Simulation summary

1. LaPt4Si (space group Cmcm): r2SCAN ħω_p 3.55 eV, root-mean-square Fermi velocity 5.09 ×10⁵ m/s, λ × ρ0 21.0 ×10⁻¹⁶ Ω m², min. plasma freq. 2.66 eV, largest principal value of ωp 4.77 eV, ρλ along the most favorable axis 12.0 ×10⁻¹⁶ Ω m²